Calculated properties

Formula  Space group  Case  Theory  Remark  Result
triclinic BiNbO4  #2  interstitial bismuth (Bi(i))  r2SCAN with HSE06 band edges  further charges may be stable  (3+/+) transition level above the valence band 2.86 eV; (3+/+) transition level below the conduction band 0.98 eV
wurtzite AlN  P63mc  C on N's site  DFT (r2SCAN)  C_N(+5) may not be converged; C_N(+4) may not be converged  (5+/4+) transition level above the valence band -0.63 eV